DFT results

r²SCAN run on YMn2Ge2 in I4/mmm finished: thermal pressure at 300 K (a) = 3.3 MPa/K, thermal pressure at 300 K (b) = 3.3 MPa/K, thermal pressure at 300 K (c) = 3.5 MPa/K
r²SCAN run on hR3-calcium disilicide finished: thermal pressure at 300 K (a) = 1.6 MPa/K, thermal pressure at 300 K (b) = 1.6 MPa/K, thermal pressure at 300 K (c) = 2.0 MPa/K